Computed values

Q: What does PBEsol give for La2V2O7 (Fd-3m) (remark: another spin order may be lower)?
A: The magnetic moment per formula unit is 2.00 μB.